Computed values

Calculations on AcNaN2H2 (space group Cm, no. 8) with PBEsol, at the ground state's structure yield an estimated depth of the Ce³⁺ 5d level below the conduction band edge of -0.43 eV. Calculations on Ru3Ti on amorphous Al2O3 with DFT-r2SCAN (remark: a learned potential made the glass; this method failed a lab check: effective work function on HfO₂) yield an effective work function of 4.238 eV. With DFT-r2SCAN, we obtain for VFeMgO4 (space group P4_1, no. 76) a paramagnetic Curie temperature θp of -138 K and a magnon energy bandwidth of 179 meV. Calculations on BiSr2I (space group R-3m, no. 166) (temperature: 900, bands: hse06, carriers: electrons, doping: 19) with AMSET without the carriers' screening of phonons (r2SCAN's bands fitted to HSE06's, with spin-orbit coupling) yield an n-type carrier mobility at 900 K computed with AMSET of 12 cm²/Vs, an AMSET electron mobility along the second-best axis at 900 K of 12 cm²/Vs, a Fröhlich scattering fraction for electrons in the impurity-free crystal at 900 K of 96 %, a polar optical phonon scattering rate of electrons in the pure crystal at 900 K of 358.3 per ps, an electron mobility at n = 10¹⁹ cm⁻³ and 900 K (AMSET) of 11 cm²/Vs and an electrical conductivity at an electron concentration of 10¹⁹ cm⁻³ and 900 K (AMSET) of 18 S/cm. With DFT-r2SCAN, we obtain for MgCu2SiSe2S2 (space group Fmm2, no. 42) (600 K) a lattice thermal conductivity (κl) along [100] of 2.8 W m-1 K-1, a κL,b of 2.5 W m-1 K-1 and a lattice part of the thermal conductivity along c of 2.1 W m-1 K-1. Calculations on PuLa3Cs4Te8 (space group R-3m, no. 166) with r2SCAN+rVV10 yield a conduction-band density-of-states effective mass of 8.2 m₀, an electron effective density of states (Nc) at 300 K of 5.9e+20 cm^-3, a gap to the next-higher conduction band in the same spin channel of 0.00 eV, a separation between Ec↑ and Ec↓ of 0.68 eV, an effective mass of a hole (m*h) of 6.5 m₀ and a density of states effective mass of holes of 2.4 m₀. With DFT-HSE06, we obtain for a nanosheet of SnZrTeS3 a calculated gap between the highest occupied and lowest unoccupied levels of 0.000 eV. Calculations on K2Zn2Be3F12 (space group P213) with DFT-r2SCAN yield a valence-band separation Ev1 − Ev2 of 0.00 eV. Calculations on Zr2Gd2O5Se2 (space group I4/mmm, no. 139) with DFT-HSE06 yield a calculated electronic band gap of 2.72 eV. With DFT-r2SCAN, we obtain for ZrNi15Si4 (space group P4/mmm) a L* of 84, an a* coordinate in CIELAB color space of -1, a CIE b* of 8 and a CIELAB chroma C* of 8. Calculations on MoTa2 (space group P-3m1, no. 164) with SevenNet-l3i5 (machine-learned potential) yield a cell volume per atom of 17.4 Å^3/atom. Calculations on MoRu2TiN4 (space group P-3m1, no. 164) with DFT-PBEsol yield a cell volume per atom of 9.7 Å^3/atom. Calculations on Li2CuVS4 (space group P222) with DFT-r2SCAN yield a theoretical density of 2.30 g/cm^3, an energy relative to competing phases of 11 meV per atom and an energy of cohesion of 4.01 eV per atom. Calculations on P on the S site (PS) in BaTeS3 (space group Pnma, no. 62) (on the 8d position, fractional coordinates 0.12, 0.51, 0.84) with DFT-HSE06 yield a transition level ε(2+/3+) measured from the VBM of 0.95 eV, a transition level ε(2+/3+) measured down from the CBM of 1.73 eV, a transition level ε(+/2+) measured from the VBM of 0.99 eV, a transition level ε(+/2+) measured down from the CBM of 1.69 eV, a transition level ε(0/+) measured from the VBM of 1.25 eV and a transition level ε(0/+) measured down from the CBM of 1.43 eV. With r2SCAN+rVV10, we obtain for MgK3Br6 (space group Cmc2_1, no. 36) a Drude plasma frequency of 2.06 eV, an rms Fermi velocity ⟨v_F²⟩^(1/2) of 9.91 ×10⁵ m/s, a ρλ of 114 ×10⁻¹⁶ Ω m², a minimum plasma frequency of 0.00 eV, a Drude plasma energy (maximum over directions) of 3.57 eV and a resistivity–mean free path product along the best axis of 38.0 ×10⁻¹⁶ Ω m². With DFT (LDA), we obtain for GaAl2Pd3Zr3 (space group Ama2, no. 40) (remark: doubtful: it includes the strain energy of another functional's geometry) a ΔEf of -0.79 eV per atom. Calculations on a vacancy on the Mg sublattice (VMg) in MgAg2SiS4 (space group I-4, no. 82) with r2SCAN with HSE06 band edges (remark: further charges may be stable) yield a transition level ε(0/2+) measured down from the CBM of 2.63 eV. With DFT-r2SCAN, we obtain for SrCu2As2 (space group I4/mmm) a zz component of the Sr electric-field-gradient tensor in its principal axis system of 0.22 ×10²¹ V/m², an EFG asymmetry parameter η at the Sr site of 0.00, an absolute value of the nuclear quadrupole coupling constant of strontium of 1.59 MHz, a highest Sr NQR frequency of 0.266 MHz, a zz component of the Cu electric-field-gradient tensor in its principal axis system of 0.13 ×10²¹ V/m² and an EFG asymmetry parameter η at the Cu site of 0.00. Calculations on crystalline Hf3MoN4 on amorphous ZrO2, interfacial oxygen 4.5 nm⁻² with DFT-r2SCAN (remark: a learned potential made the glass) yield a work function of the separated electrode of 5.762 eV. Calculations on Tl4Dy3YS8 (space group R-3m) with r2SCAN+rVV10 yield a conduction-band density-of-states effective mass of 2.4 m₀, an electron effective density of states (Nc) at 300 K of 9.2e+19 cm^-3, an energy separation between the two lowest conduction bands of 0.00 eV, an effective mass of a hole (m*h) of 0.36 m₀, a density of states effective mass of holes of 0.40 m₀ and a valence band effective density of states Nv at 300 K of 6.4e+18 cm^-3. Calculations on Pb on the Bi site (PbBi) in Bi2Se2S (space group R3m, no. 160) (Wyck. 3a, frac. coords. 0 0 0.2) with r2SCAN+rVV10 with HSE06 band edges yield a transition level ε(-/0) measured from the VBM of 0.00 eV and a transition level ε(-/0) measured down from the CBM of 1.11 eV. Calculations on WSi2O6 (space group C2/c, no. 15) with r2SCAN+U yield a calculated electronic band gap of 1.92 eV. With DFT-HSE06, we obtain for Hg5S4Te (space group I-4, no. 82) a calculated direct band gap of 0.235 eV. With DFT-r2SCAN, we obtain for FeMn3 (space group Immm, no. 71) a zz component of the Fe electric-field-gradient tensor in its principal axis system of -1.98 ×10²¹ V/m² and an EFG asymmetry parameter η at the Fe site of 0.38.